Computed values

When tetragonal GaGeMoO6 (space group P42nm) is calculated with r²SCAN+U, the electron density-of-states effective mass is 4.2 m_e, the 300 K effective density of conduction-band states NC is 2.1e+20 cm^-3, the spacing of the two lowest conduction bands in the spin channel of the CBM is 0.29 eV, the hole effective mass mp* is 3.3 m_e, the density-of-states mass md* for holes is 8.0 m_e and the effective DOS Nv (T = 300 K) is 5.7e+20 cm^-3. When InAlS3 (space group R3c) (-1% biaxial strain in the (0001) plane) is calculated with GW (G0W0 from PBE), the calculated energy gap is 2.7 eV. When Gd3SbO7 (space group Cmcm) is calculated with r²SCAN, the compression modulus is 165 GPa. We ran r²SCAN+rVV10 on monoclinic C8H11FeO5 (space group P21/m) and found that its ratio of bulk to shear moduli (K/G) is 2.20, its longitudinal wave velocity is 4.74 km s⁻¹, its sound velocity vT (shear mode) is 2.52 km s⁻¹, its average sound velocity is 2.82 km s⁻¹, its Debye temperature θD is 409 K and its minimum lattice thermal conductivity is 1.3 W/(m K).